First-principles data

| Formula | Space group | Method | Result |
|---|---|---|---|
| TiSnS3 | C2/m | r²SCAN+rVV10 | unit cell volume (Z = 4) 448.6 Å³; volume per atom 22.43 Å³ |
| Pt4S2Se3Te3 | P3m1, trigonal | vdW-DF-cx | cell volume V 255.2 Å³; number of atoms in the cell 12 |
| Ge2NbSi2Ti3 | Pmmm, orthorhombic | GGA-PBEsol | unit-cell volume 121.5 Å³; number of formula units Z 1 |
| Ba3OTe2 | P-3m1, trigonal | MACE-MPA-0 (machine-learned potential) | volume of the conventional unit cell (Z = 1) 214.5 Å³; volume per atom 35.75 Å³ |
| AgCY3 | Pm-3m, cubic | r²SCAN | unit-cell volume (Z = 1) 117.4 Å³ |
| Ba3O13V4 | C2/c, monoclinic | r²SCANh | unit-cell volume 1344 Å³; number of formula units Z 4 |
| Pt3V | P63/mmc, hexagonal | r²SCAN | volume of the unit cell 117.8 Å³; number of atoms in the cell 8 |
| AgGaGe2Se6 | Cc | r²SCAN | unit cell volume 1090 Å³; number of formula units Z 4; volume per atom 27.26 Å³ |
| Sc2AlSe | R-3m | GGA-PBEsol | unit cell volume (hexagonal axes) 245.4 Å³; number of atoms in the cell 12; volume per atom 20.45 Å³ |
| FeB-type SiTi | Pnma, orthorhombic | PET-OMAD-S (machine-learned potential) | unit cell volume (Z = 4) 116.0 Å³ |
| La2Sn2O5Se2 | I4/mmm | r²SCAN | conventional cell volume (22 atoms) 408.2 Å³ |
| C2NbSi | P63mc, hexagonal | PET-OMAD-S (machine-learned potential) | unit cell volume 97.71 Å³; number of atoms in the cell 8 |
| AlNdO3 | R-3c, rhombohedral | r²SCAN | cell volume V (hexagonal axes) 318.3 Å³; number of formula units Z 6 |
| La3Y2LuSb3P3 | Cm | r²SCAN+rVV10 | cell volume (Z = 2) 673.6 Å³; volume per atom 28.07 Å³ |
| V2Ru | P-3m1 | PET-OMat-S (machine-learned potential) | cell volume 80.54 Å³; number of formula units Z 2 |
| Fe2Ir3 | R-3m, rhombohedral | r²SCAN | cell volume (hexagonal axes) 202.7 Å³; number of atoms in the cell 15 |
| K2LiSb | Cmcm, orthorhombic | WC | volume of the conventional unit cell 559.7 Å³; number of atoms in the cell 16 |
| Ga6SSe5 | P3m1, trigonal | MACE-MPA-0+D3(BJ) (machine-learned potential) | conventional cell volume (12 atoms) 290.8 Å³ |
| zinc blende AsB | - | GGA-PBE | volume of the conventional unit cell 111.4 Å³; number of atoms in the cell 8; volume per atom 13.92 Å³ |
| LiMn2O10P3 | P21/m, monoclinic | r²SCAN+U | cell volume 366.7 Å³; number of formula units Z 2 |
| BiMnNi2 | P4/mmm, tetragonal | r²SCAN+rVV10 | unit cell volume (4 atoms) 58.88 Å³ |
| H6I2N2Ni | Imm2, orthorhombic | HSE06+D3 | volume of the conventional unit cell 341.0 Å³; number of atoms in the cell 22; volume per atom 15.50 Å³ |
| O6ThTi2 | C2/m, monoclinic | HSE | cell volume (18 atoms) 230.2 Å³; volume per atom 12.79 Å³ |
| PtCuAg4 | C2/m | r²SCAN | unit cell volume (12 atoms) 191.8 Å³ |